DFT results

Q: What does DFT (r2SCAN) give for AgCdCuSe₂SnTe₂ in P1?
A: The unit cell volume is 232.0 Å³ and the number of formula units Z is 1.

Q: What does DFT (r2SCAN) give for ScIrAl2 in Cmcm?
A: The unit cell volume is 275.6 Å³ and the number of atoms in the cell is 16.

Task: estimate the r2SCAN+rVV10 result for LiMoO₃ in R3c.
Answer: unit cell volume (hexagonal axes, Z = 6) 303.9 Å³

Q: What does DFT (r2SCAN) give for V3Si5Ge in C2?
A: The unit cell volume (18 atoms) is 230.7 Å³.